Simulation summary

Compound; Space group; Method; Remark; Magnetic moment per formula unit [μB]
Y2GeO4; C2/m; PBEsol; -; 0.00
Y3Fe2In; P4/mmm; LDA; another spin order may be lower; 2.30
Na11Zr24N36; Pmmm; r2SCAN; -; 0.00
BaIrN; P4/mmm; r2SCAN+D3; -; 0.00
SrRuO4; I41/a; r2SCAN; -; 0.00
Tl2BaTe2; R-3m; optB86b-vdW; -; 0.00
Rh2FeGe; I4/mmm; r2SCAN; -; 4.1
U2N2Se; P-3m1; AM05; other calculations of this phase find no net moment; 2.55